DFT results

At the r2SCAN+D3(BJ) level, Ta6AlGaP in P-6 shows an average DOS within approximately ±0.2 eV of the Fermi level of 0.484 states/eV per atom.